DFT results

non-crystalline (Ta2O5)0.31(Al2O3)0.24(HfO2)0.45 by r2SCAN+rVV10 (remark: a learned potential made the glass) → glass-limit thermal conductivity at 300 K from Cahill's formula 0.93 W/(m·K), κ_min (Cahill-Pohl, high-T limit) 1.0 W/(m·K), longitudinal acoustic (LA) sound velocity v_LA 4.83 km s⁻¹, shear wave speed 2.62 km s⁻¹
wolframite InTaO4 (P2/c), N on O's site, site 4g at 0.29 0.4 0.06 by r2SCAN with HSE06 band edges → number of singly occupied orbitals in the +2 charge state 1, number of singly occupied orbitals in the +1 charge state 0.00, number of singly occupied orbitals in the 0 charge state 1, number of singly occupied orbitals in the -1 charge state 0.00
WSi2O6 (C2/c) by r2SCAN+U → phonon mean free path at 50% cumulative lattice thermal conductivity at 300 K (BTE, r2SCAN+U) 17.2 nm, four-phonon contribution to the total scattering rate of heat-carrying phonons at 300 K (BTE, r2SCAN+U) 13.6 %
NbVW2 (F-43m) by HSEsol → frequency of the lowest Γ-point optical mode (negative values denote imaginary frequencies) 186.8 1/cm
CaO2 (Immm) by HSE06 hybrid DFT → calculated min. direct gap 4.66 eV
InCrCl6 (C2), temp. 300 K by r2SCAN+U+rVV10 → κ_ph ∥ a 4.5 W/(m·K), LTC along the b-axis 4.3 W/(m·K), lattice thermal conductivity along [001] 1.3 W/(m·K)
Ti2Nb6Ru (C2/m) by r2SCAN meta-GGA → colour parameter L* 83, CIE 1976 a* coordinate -1, CIELAB b* 4, CIE 1976 a,b chroma 4
La2Pd3Ga4Sn (P-4m2), neutral La_Ga (site 3 of 3), vs. pure elements, 30 atoms/cell by DFT (PBEsol) → formation energy 1.55 eV
Ni4TiGeO8 (F-43m), temp. 300 K by r2SCAN+U → heat-carrier mean free path (median) 130 nm, v_median of heat-carrying phonons 3.7 km s⁻¹, median phonon lifetime (heat-carrying modes) 31 ps
Ca2Ir4ZnGe3 (P-4m2) by r2SCAN meta-GGA → average volume per atom 17.8 Å^3/atom
Ti3AlC(100)/YF3(010) interface by r2SCAN+rVV10 → d_min (film–substrate) 2.11 Å, interface dipole potential 0.36 eV
B2 RhAl (Pm-3m) by r2SCAN meta-GGA → 1D u_rms(Rh) at 298 K 0.057 Å, 1D u_rms(Al) at 298 K 0.065 Å